Simulation summary

tetragonal PbFr2I2Cl2 (No. 139) by r2SCAN+rVV10 -> electron effective mass for density of states calculations 0.80 m_e, 300 K effective density of conduction-band states N_C 1.8e+19 cm⁻³, splitting between the lowest and second-lowest conduction bands 0.00 eV, effective mass (holes) 0.64 m_e, DOS effective mass m*_DOS (holes) 1.4 m_e, valence-band effective DOS at 300 K 4.1e+19 cm⁻³
orthorhombic InSmBa2Te5 (No. 36), on the r2SCAN+rVV10 structure by DD-RSH-CAM (remark: 4f levels left out) -> calculated band gap 1.60 eV
trigonal Sn3TiS6Te2 (No. 156), neutral S vacancy (V_S) (site 5 of 6), 36-atom cell, from the pure elements by HSE06+D3(BJ) (remark: doubtful: it includes the strain energy of another functional's geometry) -> formation energy E_f 1.98 eV
tetragonal ZnNi6Ti (No. 123) by r2SCAN meta-GGA -> elastic shear modulus 95.1 GPa, E 247 GPa, transverse contraction ratio 0.30, ρ 8.63 g cm⁻³, bulk modulus 203 GPa, universal anisotropic index 0.95
orthorhombic AuRbSe2 (No. 63) by r2SCAN+rVV10 -> distance to the convex hull 77 meV atom⁻¹, E_coh per atom 3.13 eV per atom, ρ 4.92 g cm⁻³, formation energy with SOC -0.621 eV per atom
(101) tetragonal V2FeO4 surface by r2SCAN meta-GGA -> surface energy 1.35 J m-2
rhombohedral BiY2Sb (No. 166) by r2SCAN+rVV10 -> stiffness matrix element C11 112 GPa, stiffness matrix element C12 31.7 GPa, stiffness matrix element C13 45.5 GPa, stiffness matrix element C33 98.2 GPa, stiffness matrix element C44 53.8 GPa, stiffness matrix element C14 19.3 GPa
monoclinic Pd5P (No. 12) by r2SCAN meta-GGA -> PDOS(E_F) of palladium 4d orbitals per eV per atom of Pd 0.36, PDOS(E_F) of phosphorus 3p orbitals per eV per atom of P 0.40
tetragonal NbGaO4 (No. 82), substitutional Mg impurity at the Ga site (Mg_Ga), 1 in 4 by DFT (PBEsol) -> lattice constant a 6.012 Å, c 8.507 Å, ⟨d⟩ from the doped site to its 4 NNs 1.935 Å, ΔV_atom/V_atom 2.627 %
MgHg2ZnS4 (R3m) by r2SCAN+D3(BJ)-ATM -> volume per atom 23.2 Å3/atom
tetragonal Mg2BiSe3F (No. 123) by r2SCAN+rVV10 -> magnetic moment per atom 0.00 μ_B/atom
monoclinic NbCoLaCaO6 (No. 7) by r2SCAN+U -> absolute value of eQV_zz/h at the lanthanum nucleus 54.4 MHz, highest pure quadrupole resonance frequency of lanthanum 11.6 MHz, principal EFG component V_zz at the Co site 10.1 ×10²¹ V/m², electric field gradient asymmetry η at the cobalt nucleus 0.39, absolute value of eQV_zz/h at the cobalt nucleus 102 MHz, highest pure quadrupole resonance frequency of cobalt 21.6 MHz